DFT results

r2SCAN run on NdRbO2 in R-3m, at T = 300 K finished: frequency below which heat is carried in 100 nm grains (50%) = 90 cm-1, frequency below which heat is carried in 100 nm grains (90%) = 180 cm-1
r2SCAN run on SnHgAg2Se2Te2 in Fmm2 finished: density of states within about 0.4 eV of the Fermi level = 0.119 states/eV per atom
r2SCAN shifted to the HSE06 gap run on Ga2Ag2TeS3 in C2 finished: calculated onset above band gap = 0.14 eV, onset of direct absorption at 10 per μm = 3.12 eV, direct absorption at 589 nm = 1.4 per μm, efficiency of an ideal solar cell 0.5 μm thick by direct absorption = 20.7 %
HSE06 run on FeLuLiH6 in F-43m finished: calculated band gap = 4.03 eV